Simulation summary

Cu2ZrSn (#194)
functional: BEEF-vdW
magnetic moment: 0.00 μB/formula unit

SnBrCl (#148)
functional: r2SCAN+rVV10
total magnetic moment: 0.00 μB per formula unit